Computed values

formula, symmetry, functional, remark, net magnetic moment [μB per formula unit]
MnTiVO4 (manganese titanium vanadium oxide), No. 8, v2-sregTM, another spin order may be lower, 2.65